First-principles data

BiPbIO$_{6}$ in P312 by r2SCAN meta-GGA -> minimum iodine–oxygen bond distance d$_{min}$ 1.90 Å, minimum bismuth–oxygen bond distance d$_{min}$ 2.35 Å, minimum lead–oxygen bond distance d$_{min}$ 2.59 Å
AuAgZr$_{4}$C$_{2}$ in Amm2 by r2SCAN meta-GGA -> minimum zirconium–carbon bond distance d$_{min}$ 2.28 Å, minimum silver–gold bond distance d$_{min}$ 2.79 Å
Zn$_{3}$Ni$_{4}$Ti$_{2}$ in C2/m by r2SCAN meta-GGA -> first-neighbor distance r(Zn–Zn) 2.46 Å, minimum titanium–nickel bond distance d$_{min}$ 2.52 Å, minimum nickel–zinc bond distance d$_{min}$ 2.53 Å
Pt$_{3}$RhBa$_{2}$Ge$_{4}$ in P$\bar{4}$m2 by r2SCAN meta-GGA -> minimum platinum–germanium bond distance d$_{min}$ 2.54 Å, minimum rhodium–germanium bond distance d$_{min}$ 2.54 Å, minimum barium–germanium bond distance d$_{min}$ 3.40 Å
YBaRbCl$_{6}$ in P$\bar{3}$1c by r2SCAN+rVV10 -> minimum yttrium–chlorine bond distance d$_{min}$ 2.64 Å, minimum barium–chlorine bond distance d$_{min}$ 3.07 Å, minimum rubidium–chlorine bond distance d$_{min}$ 3.24 Å
Ni$_{2}$PuSi$_{2}$ in I4/mmm by r2SCAN meta-GGA -> minimum nickel–silicon bond distance d$_{min}$ 2.30 Å, minimum plutonium–silicon bond distance d$_{min}$ 3.05 Å
Cs3MnBr5 in I4/mcm by r2SCAN+U+rVV10 -> minimum manganese–bromine bond distance d$_{min}$ 2.50 Å, minimum cesium–bromine bond distance d$_{min}$ 3.53 Å
In$_{2}$CuRh$_{4}$Mn in P4/mmm by r2SCAN meta-GGA -> minimum rhodium–copper bond distance d$_{min}$ 2.68 Å, minimum rhodium–indium bond distance d$_{min}$ 2.68 Å, minimum manganese–rhodium bond distance d$_{min}$ 2.69 Å